Formula, Space group, Method, Result
rutile chromium dioxide, -, PBE+U, conventional cell volume (6 atoms) 58.92 Å³
Nd2Ni2In, "P4/mbm, tetragonal", r2SCAN, unit cell volume (10 atoms) 215.1 Å³
scandium dioxide, "Immm, orthorhombic", PBEsol, unit cell volume 129.7 Å³; number of formula units Z 4
LaAgCuZn3, "Amm2, orthorhombic", PET-MAD-S 1.6 (machine-learned potential), unit cell volume 213.4 Å³; number of atoms in the cell 12
LiBi2, "Cmcm, orthorhombic", MACE-MPA-0 (machine-learned potential), volume of the conventional unit cell (12 atoms) 336.7 Å³
Mo3C2, "R-3c, rhombohedral", BLYP, "unit cell volume (hexagonal axes, 30 atoms) 368.0 Å³"
Hf4NiP, "P4/mcc, tetragonal", PET-OMat-S (machine-learned potential), cell volume (Z = 2) 215.4 Å³
HfZr3O8, "I-42m, tetragonal", MACE-MPA-0 (machine-learned potential), cell volume 559.5 Å³; number of formula units Z 4